crystal & symmetry & functional & remark & result \\
\hline
PdNi2 intermetallic & P-3m1, No. 164 & EAM (force field) & - & unit-cell volume (Z = 1) 37.44 Å³ \\
MgAlInSnO6 & R3 & OFR2 & - & unit-cell volume (hexagonal axes) 328.0 Å³; number of formula units Z 3; volume per atom 10.93 Å³ \\
sodium beryllium arsenide (NaBeAs) & P63/mmc, No. 194 & r²SCAN+D4 & - & unit-cell volume (6 atoms) 110.6 Å³; volume per atom 18.43 Å³ \\
Pd6InSb & P-6m2 & hybrid DFT (HSE06) & - & unit-cell volume 128.0 Å³; number of formula units Z 1 \\
ZnScGaSe2STe & P1, No. 1 & DFT (r2SCAN) & - & unit-cell volume 191.9 Å³; number of formula units Z 1 \\
PbP6N12H4 & Fmm2, No. 42 & DFT (r2SCAN) & - & unit-cell volume (Z = 4) 992.7 Å³; volume per atom 10.79 Å³ \\
Cd3SnAsPSe2 & Pmm2 & HSEsol & - & unit-cell volume (8 atoms) 215.7 Å³ \\
ordered Ta1.5Nb1.5Pt & Pmm2, No. 25 & hybrid DFT (HSE06) & - & unit-cell volume (8 atoms) 137.1 Å³ \\
Ti2Ru4Ni2B & I4/mmm & BEEF-vdW & - & unit-cell volume (Z = 2) 232.7 Å³ \\
TiWAgCu intermetallic & P4mm, No. 99 & RPBE & - & unit-cell volume 64.46 Å³; number of formula units Z 1; volume per atom 16.12 Å³ \\
Ir2Ni4Sn2C & P4/mmm & DFT-LDA & - & unit-cell volume (9 atoms) 112.8 Å³ \\
C7H8N2O2 & P-1, No. 2 & HSE06+D3(BJ) & - & unit-cell volume (38 atoms) 364.8 Å³ \\
demicheleite-(Cl) (BiSCl) & Pnma & r²SCAN+D3(BJ) & - & unit-cell volume 309.0 Å³; number of atoms in the cell 12 \\
Zr4O4Te3S & I4mm, No. 107 & HSE06+D3 & - & unit-cell volume (Z = 2) 458.4 Å³; volume per atom 19.10 Å³ \\
nickel scandium selenide (NiScSe) & P-1, No. 2 & r²SCAN+rVV10 & - & unit-cell volume 1303 Å³; number of atoms in the cell 72 \\
potassium lanthanum molybdenum oxide (KLaMo2O8) & P-3m1, No. 164 & DFT (r2SCAN) & - & unit-cell volume 241.1 Å³; number of formula units Z 1 \\
titanium manganese oxide (TiMn2O6) & P-31m, No. 162 & SevenNet-0 (machine-learned potential) & not the ground state & unit-cell volume 89.18 Å³; number of formula units Z 1 \\
YRu intermetallic & P63/mmc, No. 194 & optPBE-vdW & - & unit-cell volume (4 atoms) 92.94 Å³ \\
Pb2SeTe & P4/mmm, No. 123 & DFT (r2SCAN) & - & unit-cell volume 129.4 Å³; number of formula units Z 1; volume per atom 32.34 Å³ \\
Sc2PS & P4/mmm, No. 123 & TM & - & unit-cell volume (4 atoms) 71.87 Å³ \\
SnGe3Si & Imm2 & DFT (PBEsol) & - & unit-cell volume (20 atoms) 486.9 Å³; volume per atom 24.35 Å³ \\
MgHf3N4 & Pm-3m & DFT (PBEsol) & - & unit-cell volume (8 atoms) 88.49 Å³ \\
iron niobium oxide (Fe5Nb2O12) & R3, No. 146 & r²SCAN+rVV10 & - & unit-cell volume (hexagonal axes) 624.1 Å³; number of atoms in the cell 57; volume per atom 10.95 Å³ \\
strontium tin titanium oxide (Sr2SnTiO6) & P4/mmm, No. 123 & DFT (PBE) & - & unit-cell volume 130.9 Å³; number of atoms in the cell 10; volume per atom 13.09 Å³ \\
Mg5CdS2Se2Te2 & P1, No. 1 & DFT (PBEsol) & - & unit-cell volume (12 atoms) 327.4 Å³ \\
Rb2In2PbSn intermetallic & P4mm, No. 99 & OFR2 & - & unit-cell volume 213.9 Å³; number of atoms in the cell 6; volume per atom 35.66 Å³ \\
Ta4V4Ga3Ge & P2/m & DFT (PBEsol) & - & unit-cell volume 177.8 Å³; number of formula units Z 1 \\
lanthanum rhodium arsenide (LaRhAs) & I41md, No. 109 & DFT (r2SCAN) & - & unit-cell volume (Z = 4) 264.4 Å³ \\
Li6Sn5Al & P3m1 & DFT (PBE) & - & unit-cell volume (Z = 1) 245.7 Å³ \\
AuTeI & P21/c, No. 14 & DFT (PBEsol) & - & unit-cell volume 391.1 Å³; number of atoms in the cell 12; volume per atom 32.59 Å³ \\
Na2BeGeSe2S2 & C2 & DFT (PBEsol) & - & unit-cell volume (16 atoms) 352.0 Å³ \\
TaAu3 & P-6m2 & SevenNet-0 (machine-learned potential) & - & unit-cell volume 73.86 Å³; number of formula units Z 1 \\